First-principles data

DFT (PBEsol) predicts that orthorhombic RhAgCu$_6$ (Pmm2) has a unit-cell volume of 99.18 Å³, a number of atoms in the cell of 8 and a volume per atom of 12.40 Å³. DFT (PBE) predicts that Ti5Cr2Cu21 (P-3m1) has a unit-cell volume of 372.1 Å³ and a number of formula units Z of 1. PET-OMat-S (machine-learned potential) predicts that monoclinic Ba$_4$Ni$_4$SiGe$_7$ (Cm) has a unit-cell volume of 702.8 Å³ and a number of formula units Z of 2. DFT (r2SCAN) gives tetragonal Al$_8$In (I4/mmm) a unit-cell volume (Z = 2) of 305.5 Å³. DFT (r2SCAN) gives orthorhombic NbAgCo$_2$Ni$_2$ (Imm2) (remark: doubtful) a unit-cell volume of 151.5 Å³ and a number of formula units Z of 2. DFT (PBEsol) gives MnCo2Pt8 (C2/m) a unit-cell volume of 310.8 Å³ and a number of formula units Z of 2. DFT (r2SCAN) predicts that monoclinic Mg$_2$Ag$_5$Ga$_3$ (C2/c) has a unit-cell volume of 704.0 Å³ and a number of formula units Z of 4. HSEsol gives RuAgBi2O6 (R3) (remark: doubtful) a unit-cell volume (hexagonal axes) of 408.8 Å³ and a number of atoms in the cell of 30. SevenNet-l3i5 (machine-learned potential) gives monoclinic MgZn$_4$SeTe$_4$ (Cm) a unit-cell volume of 586.1 Å³, a number of formula units Z of 2 and a volume per atom of 29.30 Å³. DFT (r2SCAN) predicts that orthorhombic GdB$_2$C (Pmma) has a unit-cell volume (Z = 2) of 91.92 Å³ and a volume per atom of 11.49 Å³. r²SCAN+rVV10 predicts that CuBe2GaSe4 (I-42m) has a unit-cell volume (16 atoms) of 307.4 Å³. hybrid DFT (HSE06) predicts that cubic In$_2$Ge$_2$O$_7$ (Fd-3m) has a unit-cell volume (Z = 8) of 919.6 Å³. r²SCAN+rVV10 predicts that Nd9Th (P4/m) has a unit-cell volume of 344.8 Å³ and a number of formula units Z of 1. DFT (PBEsol) gives CdMgTe2 (P3m1) a unit-cell volume (4 atoms) of 135.1 Å³. MACE-MPA-0 (machine-learned potential) predicts that trigonal CuAuNiSn$_2$ (P3m1) has a unit-cell volume (Z = 1) of 90.52 Å³ and a volume per atom of 18.10 Å³. DFT (PBE) predicts that tetragonal LuNbO$_4$ (I4$_1$/amd) has a unit-cell volume (24 atoms) of 345.2 Å³. DFT (r2SCAN) gives monoclinic YIrO$_4$ (P2$_1$/c) a unit-cell volume (Z = 4) of 290.9 Å³. DFT (r2SCAN) gives rhombohedral SnS (R3) a unit-cell volume (hexagonal axes, Z = 12) of 675.4 Å³ and a volume per atom of 28.14 Å³. DFT (r2SCAN) predicts that half-Heusler MnPdSb has a unit-cell volume (12 atoms) of 239.3 Å³ and a volume per atom of 19.94 Å³. HISS gives tetragonal CaAuZn$_2$Si (I4mm) a unit-cell volume of 189.6 Å³ and a number of formula units Z of 2. r²SCAN+D3(BJ) predicts that triclinic SbP$_3$O$_4$F$_4$ (P1) has a unit-cell volume of 187.3 Å³, a number of formula units Z of 1 and a volume per atom of 15.61 Å³. hybrid DFT (HSE06) gives orthorhombic CoPtGa$_2$O$_6$ (Ibca) a unit-cell volume (80 atoms) of 828.8 Å³. r²SCAN+rVV10 gives rhombohedral BiTaC$_2$ (R3m) a unit-cell volume (hexagonal axes, 12 atoms) of 230.2 Å³. DFT (PBE) predicts that tetragonal Y$_2$VB$_2$ (P4$_2$/mnm) has a unit-cell volume (20 atoms) of 359.8 Å³ and a volume per atom of 17.99 Å³.